DFT results

SrGa4 (I4/mmm), (112) surface
functional: r2SCAN meta-GGA
remark: on (112), N next to Ga, H to Ga and Sr
kinetic barrier to dissociation of surface-bound NH3 with the r2SCAN meta-GGA: 1.76 eV
dissociative adsorption barrier of gas-phase NH3 (r2SCAN): 1.00 eV
energy of the NH3 dissociation transition state with the r2SCAN functional: 1.003 eV